Computed values

Q: What does r²SCAN give for UO2(HSO4)2 (P21/c)?
A: The average Bader volume per U atom is 14.8 Å³, the average Bader volume per H atom is 1.6 Å³, the average Bader volume per S atom is 3.5 Å³ and the average Bader volume per O atom is 16.9 Å³.

Q: What does r²SCAN give for La2Pd6Sb3 (P-62m)?
A: The B_0 is 98 GPa.

Q: What does r2SCAN+rVV10 give for the trigonal silica(10-10)/pyroxene-type BiGaO3(100) interface, fit 2?
A: The closest atomic contact across the interface is 1.63 Å.

Task: estimate the r²SCAN result for CaPdSi (P21/c).
Answer: Ca 3d contribution to N(E_F) in states per eV per Ca atom 0.26, Pd 4d contribution to N(E_F) in states per eV per Pd atom 0.21 and Si 3p contribution to N(E_F) in states per eV per Si atom 0.45

Task: estimate the r²SCAN result for SrIr3 (R-3m).
Answer: V/N 18.6 A^3/atom

Task: estimate the r²SCAN result for Mg2CdZnO4 (I-42m) (remark: signs depend on the cell's orientation).
Answer: electrooptic constant r41 -2.32 pm/V and electrooptic constant r63 -2.12 pm/V

Q: What does r²SCAN give for La2Pd2Ag3 (C2/m)?
A: The modulus of rigidity is 23.1 GPa, the E is 63.3 GPa, the lateral contraction ratio ν is 0.37, the mass per unit volume is 8.74 g/cc, the inverse volume compressibility is 81.7 GPa and the universal anisotropy index A^U is 0.93.

Task: estimate the r2SCAN+rVV10 result for Ra2CeS4 (Pbam).
Answer: average Bader volume per Ra atom 31.4 Å³, average Bader volume per Ce atom 19.2 Å³ and average Bader volume per S atom 33.7 Å³

Task: estimate the r2SCAN+rVV10 shifted to the HSE06 gap result for K2Pb2Te2S (C2/m).
Answer: refractive index n (λ → ∞) 2.78, optical dielectric constant 7.72, 589 nm refractive index 3.82, optical birefringence (λ → ∞) 0.400, birefringence Δn at 589 nm 1.216 and threshold energy for direct absorption of 1 per micrometer 1.60 eV

Task: estimate the r²SCAN result for Ca5Rh2Bi (I4/mcm).
Answer: enthalpy of formation -0.59 eV atom⁻¹

Q: What does r2SCAN+rVV10 give for TaTe3 (P21/m)?
A: The B_0 is 30 GPa.

Task: estimate the r2SCAN+rVV10 result for CaMg3Te4 (P4/mmm) (remark: the crystal is unstable).
Answer: reaction energy for loss of solid Te 1.91 eV per Te atom

Task: estimate the Meep, on PBEsol result for La3ZrO (Pm-3m) (gap: HSE06, wavelength: 193, period: 100, width: 30, height: 150).
Answer: WGP extinction ratio at 193 nm 6.4 dB and wire-grid polarizer transmittance at 193 nm 19 %

Q: What does r²SCAN give for Sc2Ir5ZnSi2 (P4/mbm)?
A: The total DOS at the Fermi energy calculated with SOC is 0.23 per eV per atom and the cohesion energy calculated with SO coupling is 5.95 eV atom⁻¹.

Q: What does HSE06 + SOC give for conduction-band electrons in BaZn(BO3)F (P-6)?
A: The thermopower at room temperature for a doping level of 1e+18 cm⁻³ is -402 μV K⁻¹, the thermopower at room temperature for a doping level of 1e+19 cm⁻³ is -212 μV K⁻¹ and the thermopower at room temperature for a doping level of 1e+20 cm⁻³ is -68 μV K⁻¹.

Task: estimate the DFT-LDA result for an aluminum atom occupying an indium lattice site in monoclinic InNbO4 (1-in-4 replacement) (remark: doubtful: it includes the strain energy of another functional's geometry).
Answer: ΔE_sub -3.32 eV

Task: estimate the WC result for Zr (Fm-3m).
Answer: DOS within ~0.4 eV of E_F 1.428 states/eV per atom

Task: estimate the PET-OMat-S (machine-learned potential) result for ZnIn2GeAs4 (I-42m).
Answer: V/N 26.6 A^3/atom

Q: What does r2SCAN+rVV10 give for Cs2Li2SrBr6 (C2/m)?
A: The shortest Li–Br bond length is 2.38 Å, the shortest Sr–Br bond length is 3.00 Å and the shortest Cs–Br bond length is 3.62 Å.

Task: estimate the r2SCAN+rVV10 result for La6GeSe3S2 (C2/m).
Answer: real part of the relative permittivity at 633 nm 1.1 and imaginary part of the dielectric function at 633 nm 4.9

Q: What does r2SCAN+U+rVV10 give for gamma-FeO(OH) (Cmc21)?
A: The shortest O–H bond length is 1.00 Å and the shortest Fe–O bond length is 1.98 Å.

Q: What does evGW0@r2SCAN give for AgCuMgSnTe4 (I-4) (+2% uniaxial strain along [001])?
A: The calculated band gap E_g is 0.62 eV.

Task: estimate the N12 result for ZnAc2O4 (I4/mmm).
Answer: elastic stiffness coefficient c13 101.3 GPa, elastic stiffness coefficient c33 239.0 GPa, elastic stiffness coefficient c44 66.92 GPa, VRH Poisson's ratio 0.300, longitudinal wave speed c_L in a polycrystal 4.976 km s⁻¹ and transverse sound velocity v_t of the polycrystalline aggregate 2.660 km s⁻¹

Task: estimate the r²SCAN result for CaY3Zn4 (P4/mmm).
Answer: unscreened free-electron (Drude) plasma energy 3.93 eV, lowest of the three principal unscreened plasma energies 3.76 eV, lowest plasmon excitation energy 12.52 eV, solar absorptivity of the opaque material 45 %, VLT (10 nm film) 28 % and spectral extent of optical hyperbolicity 0.00 eV